First-principles data

When Al2CoTa3C (space group Fd-3m) is calculated with r2SCAN, the second-highest principal plasma energy divided by the highest is 1, the solar absorptivity of a planar surface is 45 %, the light transmittance τ_v of a layer of thickness 200 nm under daylight illumination is 0.00 %, the plasmonic figure of merit −ε′/ε″ at 555 nm is 0.02, the reflectivity at 555 nm is 54 % and the reflectivity difference ΔR between polarisations at λ = 555 nm is 0 points.